Li4SrBi2 (R-3m) | r2SCAN+rVV10 | volume of the unit cell (hexagonal axes, 21 atoms) 509.5 Å³
In2Ag3Au (P-6m2, No. 187) | GGA-PBEsol | volume of the unit cell 111.1 Å³ | number of atoms in the cell 6
CsCl-type barium telluride | r2SCAN+rVV10 | volume of the unit cell (Z = 1) 74.66 Å³
SnPb3 (Pm-3m, No. 221) | r2SCAN+rVV10 | volume of the unit cell 118.9 Å³ | number of atoms in the cell 4 | volume per atom 29.73 Å³
CuAlO2 (P3m1) | SevenNet-0 (machine-learned potential) | volume of the unit cell (Z = 1) 45.18 Å³ | volume per atom 11.30 Å³
TaBaNO2 (P4/mmm, No. 123) | MACE-MPA-0 (machine-learned potential) | volume of the unit cell 71.34 Å³ | number of formula units Z 1 | volume per atom 14.27 Å³
GaCsOSe (Pmm2, No. 25) | SevenNet-l3i5 (machine-learned potential) | volume of the unit cell (4 atoms) 104.2 Å³ | volume per atom 26.05 Å³
Ru15SnC64O64 (C2/m, No. 12) | r2SCAN+rVV10 | volume of the unit cell (288 atoms) 4409 Å³
xenotime-type lutetium phosphate | optB86b-vdW | volume of the unit cell 277.9 Å³ | number of formula units Z 4
ZrTaNbN3 (C2/m) | DFT-LDA | volume of the unit cell (24 atoms) 258.8 Å³ | volume per atom 10.78 Å³
IrCu (P4/mmm, No. 123) | TPSS | volume of the unit cell 26.27 Å³ | number of formula units Z 1
CeAg2Si2 (I4/mmm) | r²SCAN | volume of the unit cell (Z = 2) 192.6 Å³
NiCuO2 (C2/c, No. 15) | r²SCAN | volume of the unit cell (Z = 4) 163.7 Å³
Tl3V4O8 (Pmmn, No. 59) | PBE+U | volume of the unit cell (30 atoms) 448.8 Å³
potassium tetrafluoroferrate(III) (KFeF4) (Cmc21, No. 36) | r2SCAN+rVV10 | volume of the unit cell 344.9 Å³ | number of atoms in the cell 24
Ga2Al2As2PSb (P2) | GGA-PBEsol | volume of the unit cell 188.3 Å³ | number of atoms in the cell 8
Zn2SSe (Cm) | GGA-PBEsol | volume of the unit cell 499.1 Å³ | number of formula units Z 6
PbLa2O4 (R-3m) | r²SCAN | volume of the unit cell (hexagonal axes, 21 atoms) 355.9 Å³
CuAgO2 (P2/m, No. 10) | r²SCAN | volume of the unit cell (8 atoms) 96.96 Å³
KInSe2 (I-42d) | vdW-DF3-opt1 (remark: doubtful: it relaxed to a cell whose proportions differ from the given one's by over 8%) | volume of the unit cell (16 atoms) 500.1 Å³
VTiBa2O6 (P4/mmm, No. 123) | GGA-PBE | volume of the unit cell (10 atoms) 127.1 Å³
Ga2Ge2O7 (P21/c, No. 14) | HSE | volume of the unit cell (Z = 2) 264.8 Å³
Cd4GeS3Te2 (I4mm) | DFT-LDA | volume of the unit cell (20 atoms) 459.4 Å³ | volume per atom 22.97 Å³
GeC3P (C2/m) | r2SCAN+rVV10 | volume of the unit cell 314.0 Å³ | number of formula units Z 4 | volume per atom 15.70 Å³
CuInGe2P4 (P-3m1) | r2SCAN+rVV10 | volume of the unit cell (8 atoms) 172.6 Å³
Al3Ir (P-3m1, No. 164) | revTPSS | volume of the unit cell 60.31 Å³ | number of formula units Z 1
Co3Pt (Pm-3m, No. 221) | DFT-LDA | volume of the unit cell 45.56 Å³ | number of atoms in the cell 4
2H-zinc selenide | GGA-PBEsol | volume of the unit cell 89.84 Å³ | number of atoms in the cell 4
HfF4 (P2/c) | PBE+D3(BJ) | volume of the unit cell 124.6 Å³ | number of formula units Z 2
δ3-molybdenum mononitride | r²SCAN | volume of the unit cell 161.4 Å³ | number of formula units Z 8
Ta5Sn (Cmmm) | r2SCAN+SOC | volume of the unit cell (12 atoms) 221.1 Å³
Au3Ni4 (I4/mmm, No. 139) | PET-OMat-S (machine-learned potential) | volume of the unit cell (14 atoms) 193.6 Å³